Calculated properties

Within r²SCAN+rVV10, Mg2KCs2Br7 [I4/mmm] is found to have an in-plane (ab) electron effective mass of 0.34 m_0 and an electron effective mass along the c axis of 1.0 m_0.
Within r2SCAN, WTi2CoN5 [Cm] is found to have a highest magnetic moment on any atom of 1.29 Bohr magnetons, a magnetization of 0.00 T, a modulus of the electron spin polarization P(E_F) of 0.00 % and a FM stabilisation energy against the most favourable competing order of -5 meV per magnetic atom.
Within HSE06+SOC, hole transport in SnHgAg2Te2S2 [Fmm2] is found to have a maximum S²σ/τ at 300 K of 21 ×10¹⁰ W/(m K² s), a maximum S²σ/τ at 600 K of 43 ×10¹⁰ W/(m K² s) and a maximum S²σ/τ at 900 K of 58 ×10¹⁰ W/(m K² s).
Sn4NaK3O6 [R3] was studied in r²SCAN+rVV10, where its theoretical band gap equals 1.24 eV.